DFT results

## Sr3VO6 in Cmc21
r2SCAN meta-GGA results
single-crystal elastic constant C44: 36.7 GPa
single-crystal elastic constant C55: 36.6 GPa
single-crystal elastic constant C66: 18.3 GPa

## YTaRh2 in P4/mmm
r2SCAN meta-GGA results
single-crystal elastic constant C11: 201 GPa
single-crystal elastic constant C12: 131 GPa
single-crystal elastic constant C13: 115 GPa
single-crystal elastic constant C33: 238 GPa
single-crystal elastic constant C44: 38.0 GPa
single-crystal elastic constant C66: 49.7 GPa

## Sc2MgTi in P4/mmm
r2SCAN meta-GGA results
single-crystal elastic constant C11: 118 GPa
single-crystal elastic constant C12: 6.6 GPa
single-crystal elastic constant C13: 48.9 GPa
single-crystal elastic constant C33: 77.1 GPa
single-crystal elastic constant C44: 64.8 GPa
single-crystal elastic constant C66: 22.6 GPa

## C4H7CdN3O6S in P-1
r2SCAN+rVV10 results
single-crystal elastic constant C24: 1.1 GPa
single-crystal elastic constant C25: -2.3 GPa
single-crystal elastic constant C26: -0.9 GPa
single-crystal elastic constant C34: 2.4 GPa
single-crystal elastic constant C35: -7.7 GPa
single-crystal elastic constant C36: 3.8 GPa

## Pt5TlP in P4/mmm
r2SCAN meta-GGA results
single-crystal elastic constant C11: 280 GPa
single-crystal elastic constant C12: 228 GPa
single-crystal elastic constant C13: 150 GPa
single-crystal elastic constant C33: 301 GPa
single-crystal elastic constant C44: 38.0 GPa
single-crystal elastic constant C66: 123 GPa

## WIr2Pt4 in C2/m
r2SCAN meta-GGA results
single-crystal elastic constant C11: 467 GPa
single-crystal elastic constant C12: 251 GPa
single-crystal elastic constant C13: 199 GPa
single-crystal elastic constant C22: 458 GPa
single-crystal elastic constant C23: 231 GPa
single-crystal elastic constant C33: 468 GPa

## Sr8Bi5As in I-4
r2SCAN+rVV10 results
single-crystal elastic constant C16: -3.6 GPa

## PtGe in C2/m
r2SCAN meta-GGA results
single-crystal elastic constant C44: 54.0 GPa
single-crystal elastic constant C55: 36.9 GPa
single-crystal elastic constant C66: 37.5 GPa
single-crystal elastic constant C15: -1.8 GPa
single-crystal elastic constant C25: -1.5 GPa
single-crystal elastic constant C35: 0.3 GPa

## Hf2ZrZn6 in P6/mmm
r2SCAN meta-GGA results
single-crystal elastic constant C11: 232 GPa
single-crystal elastic constant C12: 57.2 GPa
single-crystal elastic constant C13: 83.4 GPa
single-crystal elastic constant C33: 172 GPa
single-crystal elastic constant C44: 85.8 GPa

## triclinic strontium pyrovanadate
r2SCAN meta-GGA results
single-crystal elastic constant C44: 23.7 GPa
single-crystal elastic constant C55: 23.3 GPa
single-crystal elastic constant C66: 14.8 GPa
single-crystal elastic constant C14: -7.3 GPa
single-crystal elastic constant C15: 3.6 GPa
single-crystal elastic constant C16: 1.5 GPa

## NbVNi6 in Pmm2
r2SCAN meta-GGA results
single-crystal elastic constant C11: 397 GPa
single-crystal elastic constant C12: 141 GPa
single-crystal elastic constant C13: 161 GPa
single-crystal elastic constant C22: 396 GPa
single-crystal elastic constant C23: 168 GPa
single-crystal elastic constant C33: 375 GPa

## Mn3Al2B2 in Cmmm
r2SCAN meta-GGA results
single-crystal elastic constant C44: 138 GPa
single-crystal elastic constant C55: 139 GPa
single-crystal elastic constant C66: 138 GPa

## C4H13NO6P2Zn in P-1
r2SCAN+rVV10 results
single-crystal elastic constant C45: 0.6 GPa
single-crystal elastic constant C46: -3.2 GPa
single-crystal elastic constant C56: -0.9 GPa

## MgCdS2 in C2/m
r2SCAN meta-GGA results
single-crystal elastic constant C44: 17.1 GPa
single-crystal elastic constant C55: 24.7 GPa
single-crystal elastic constant C66: 23.1 GPa
single-crystal elastic constant C15: -0.3 GPa
single-crystal elastic constant C25: -13.4 GPa
single-crystal elastic constant C35: -1.4 GPa

## MnSbS2Br in C2/m
r2SCAN+rVV10 results
single-crystal elastic constant C11: 66.1 GPa
single-crystal elastic constant C12: 34.0 GPa
single-crystal elastic constant C13: 18.8 GPa
single-crystal elastic constant C22: 98.9 GPa
single-crystal elastic constant C23: 28.9 GPa
single-crystal elastic constant C33: 65.0 GPa

## Ba6Ni5O15 in R32
PBEsol+U results
single-crystal elastic constant C11: 171 GPa
single-crystal elastic constant C12: 75.8 GPa
single-crystal elastic constant C13: 59.8 GPa
single-crystal elastic constant C33: 252 GPa
single-crystal elastic constant C44: 38.4 GPa
single-crystal elastic constant C14: -2.0 GPa